Simulation summary

formula & symmetry & method & result \\
\hline
tetragonal ScRhGaAl4 & P4/mmm & OFR2 & calculated electronic band gap 0.00 eV \\
hexagonal ZrTiCr2Ge2 & P-62m & DFT (r2SCAN) & shear modulus G 88 GPa; Young modulus 214 GPa \\